DFT results

At the r2SCAN+U+rVV10 level, Cu2CoBr6 (Ibam, orthorhombic) shows an E above hull of 103 meV per atom and a ρ of 4.53 g/cm3.

According to r2SCAN, AlTiVO6 (P42nm) has an E above hull of 76 meV per atom, a cohesive energy of the solid of 6.27 eV atom⁻¹ and a ρ of 4.24 g/cm3.